DFT results

With r2SCAN meta-GGA, we obtain for monoclinic KCoTaSe₃ [P2₁/m] a largest spin moment within a sphere of 1.58 μB. With DFT (PBEsol), we obtain for monoclinic Ni₅Ge [C2/m] a net magnetic moment of 0.1 μB/atom. Calculations on hexagonal YAu₃ [P6₃/mmc] with r2SCAN meta-GGA yield a width of hyperbolic range of 0.00 eV and a mean interband ε2 from 800 to 2500 nm of 44. Calculations on calcite lutetium borate (T = 300 K) with r2SCAN meta-GGA yield a lattice thermal conductivity of 8.9 W/(m K), an isotopically pure lattice thermal conductivity of 9.0 W/(m K), a lattice thermal conductivity in 100 nm grains of 5.3 W/(m K), a lattice thermal diffusivity of 3.7 mm²/s, an isochoric heat capacity of 2.40 MJ/(m³ K) and a heat capacity weighted anharmonic linewidth percent of frequency of 1.7. Calculations on orthorhombic ordered W₀.₅Mo₀.₅Ru₂Ag [Amm2] with DFT (PBEsol) yield a bulk modulus of 244 GPa. Calculations on tetragonal ScCu₄ZnAl₂ [P4/mmm] with MACE-MPA-0 (machine-learned potential) yield a volume of 14 Å³/atom. With r2SCAN meta-GGA, we obtain for monoclinic Ti₄AuZn₅ [C2/m] a largest spin moment within a sphere of 0.80 μB. With r2SCAN meta-GGA, we obtain for orthorhombic CuS₂ (copper disulfide) [Pnnm] a states at the Fermi level of 0.42 per eV per atom. Calculations on trigonal Mn₂Ga₂S₅ [P-3m1] with r2SCAN+rVV10 yield a mean electron effective mass of 0.27 m_e. With r2SCAN meta-GGA, we obtain for orthorhombic Na₃Yb₂(BO₃)₃ [Amm2] a formation energy of -2.7 eV/atom. Calculations on Ti on Ta's site in BaTa2O6 [P-31m] with r2SCAN with HSE06 band edges (remark: further charges may be stable) yield a unpaired electrons (charge +1) of 0.00, a unpaired electrons (charge -1) of 0.00 and a unpaired electrons (charge -2) of 1. Calculations on hexagonal RbZnP [P6₃/mmc] with WC yield a computed band gap of 0.7 eV. Calculations on rhombohedral BaAsH [R3m] with DFT (PBEsol) yield a lowest optical phonon at the zone centre (negative if imaginary) of 101.2 cm⁻¹. Calculations on orthorhombic SrLaAgS₃ [Pnma] with r2SCAN+rVV10 shifted to the HSE06 gap yield a computed onset above band gap of 0.42 eV, an onset of direct absorption at 10 per μm of 3.81 eV, a direct absorption at 589 nm of 0.00 per μm and an efficiency of an ideal solar cell 0.5 μm thick by direct absorption of 3.6 %. With r2SCAN meta-GGA, we obtain for Y3ScPd4 [Pmmm] a volume of 21 Å³/atom. With HSEsol+SOC, we obtain for orthorhombic Sn₃N₄ (tin nitride) [Pnma] a computed smallest direct gap of 1.679 eV. Measurements on Sn3N4 (γ, spinel, Fd-3m) find a band gap of 1.55 eV. With r2SCAN+U and HSE06, we obtain for NdCu3Fe4O12 [Im-3] a strongest infrared line of 483 cm-1, a strongest infrared line's intensity of 11372 km/mol, a total infrared intensity of 19348 km/mol and a highest polar longitudinal frequency of 648 cm-1. With r2SCAN+D3(BJ), we obtain for monoclinic Cu₈Al₃(1 0 0) [C2/m] (thickness t = 4.0 Å) (remark: doubtful: it includes the strain energy of another functional's geometry) a surface energy of 2.3 J/m2. With r2SCAN meta-GGA, we obtain for rhombohedral Sr₃GeN₃(01-12) [R-3] (top layer Sr, then N, from the bulk band edges) a surface electron affinity of 2.5 eV. Calculations on cubic ZnTa₄Te₄Se₄ [F-43m] with r2SCAN+rVV10 yield a field gradient Vzz (Zn) of 0.00 ×10²¹ V/m², a field gradient Vzz (Ta) of 1.56 ×10²¹ V/m², a field gradient's asymmetry (Ta) of 0.00, a quadrupole coupling size (Ta) of 119 MHz, a highest NQR line (Ta) of 25.6 MHz and a field gradient Vzz (Te) of 5.06 ×10²¹ V/m². With r2SCAN meta-GGA, we obtain for trigonal MgPaPuO₆ [P-31c] an energy above hull of 80 meV/atom, a cohesive energy of 6.43 eV/atom, a density of 8.20 g/cm³ and a formation energy with spin-orbit coupling of -3.333 eV/atom. Calculations on hexagonal WS₃ (tungsten trisulfide) [P6/mmm] with DFT-LDA yield a volume of 27 Å³/atom. Calculations on SrCa4InAl5 [P-6m2] with r2SCAN meta-GGA yield a formation energy of -0.3 eV/atom. With r2SCAN meta-GGA, we obtain for Ca2AgZn3Al4 [P-4m2] a formation energy of -0.3 eV/atom.